{"formula": "monoclinic FeCo3Ru4Ni6", "sg": "Pm", "xc": "r²SCAN", "volume of the unit cell (Z = 1) [Å³]": 165.2}
{"formula": "orthorhombic Ta6Cd3Ag", "sg": "Amm2", "xc": "GGA-PBEsol", "volume of the unit cell [Å³]": 365.0, "number of formula units Z": 2}
{"formula": "KCuZrS3", "sg": "Cmcm", "xc": "r2SCAN+rVV10", "volume of the unit cell [Å³]": 506.9, "number of atoms in the cell": 24}
{"formula": "monoclinic TiSi2O6", "sg": "C2", "xc": "rigid-ion Morse (force field)", "volume of the unit cell (18 atoms) [Å³]": 258.4}
{"formula": "LiZn2GaS4", "sg": "I-42m", "xc": "SevenNet-0 (machine-learned potential)", "volume of the unit cell [Å³]": 322.6, "number of atoms in the cell": 16}
{"formula": "YTiPt6", "sg": "P4/mmm", "xc": "HSE03", "volume of the unit cell (Z = 1) [Å³]": 127.9}
{"formula": "orthorhombic CsRbAgBr4", "sg": "Cmcm", "xc": "r2SCAN+rVV10", "volume of the unit cell [Å³]": 981.7, "number of formula units Z": 4}
{"formula": "tetragonal LiZr4C4O", "sg": "I4/mmm", "xc": "r²SCAN", "volume of the unit cell [Å³]": 250.0, "number of formula units Z": 2}
{"formula": "TiAu4", "sg": "I4/m", "xc": "r²SCAN", "volume of the unit cell (Z = 2) [Å³]": 169.9}
{"formula": "tetragonal Cs2ZnF5", "sg": "P4/mmm", "xc": "r²SCAN", "volume of the unit cell (8 atoms) [Å³]": 170.8}
{"formula": "trigonal Zn2SSe", "sg": "P3m1", "xc": "PBE+D3", "volume of the unit cell [Å³]": 84.42, "number of formula units Z": 1}
{"formula": "triclinic ordered Rb0.5K0.5C", "sg": "P-1", "xc": "PET-OMAD-S (machine-learned potential)", "volume of the unit cell (16 atoms) [Å³]": 429.3}
{"formula": "orthorhombic MoCoGe4", "sg": "Pmc21", "xc": "PET-OMat-S (machine-learned potential)", "volume of the unit cell [Å³]": 183.3, "number of formula units Z": 2}
{"formula": "rhombohedral In3Ga2P3As2", "sg": "R3m", "xc": "GGA-PBEsol", "volume of the unit cell (hexagonal axes) [Å³]": 729.5, "number of formula units Z": 3}
{"formula": "B2 ScPt", "sg": "Pm-3m", "xc": "MS2", "volume of the unit cell (2 atoms) [Å³]": 35.22}
{"formula": "orthorhombic NaSi2N3", "sg": "Cmc21", "xc": "HSE06", "volume of the unit cell [Å³]": 252.5, "number of formula units Z": 4}
{"formula": "triclinic KAg15Al16Te8Se24", "sg": "P1", "xc": "HSEsol", "volume of the unit cell (Z = 1) [Å³]": 1639}
{"formula": "rhombohedral Hf2ZnHgO6", "sg": "R3", "xc": "GGA-PBE", "volume of the unit cell (hexagonal axes) [Å³]": 386.4, "number of formula units Z": 3}
{"formula": "Na2InSbSe4", "sg": "P2/m", "xc": "r2SCAN+rVV10", "volume of the unit cell [Å³]": 196.4, "number of formula units Z": 1}
{"formula": "tetragonal Ag2CdSnTe4", "sg": "I-42m", "xc": "r2SCAN+SOC", "volume of the unit cell (16 atoms) [Å³]": 544.1, "volume per atom [Å³]": 34.01}
{"formula": "CuAgCdGeS2Te2", "sg": "P1", "xc": "SOGGA", "volume of the unit cell [Å³]": 195.0, "number of atoms in the cell": 8}
{"formula": "rhombohedral ZrTi2Zn9", "sg": "R-3m", "xc": "r²SCAN", "volume of the unit cell (hexagonal axes, 36 atoms) [Å³]": 540.7, "volume per atom [Å³]": 15.02}
{"formula": "tetragonal LiCuAlGaSe4", "sg": "I-4", "xc": "r²SCAN", "volume of the unit cell [Å³]": 357.2, "number of formula units Z": 2}
{"formula": "trigonal SbTeI (antimony telluroiodide)", "sg": "P3m1", "xc": "r2SCAN+D4", "volume of the unit cell (Z = 1) [Å³]": 110.4, "volume per atom [Å³]": 36.80}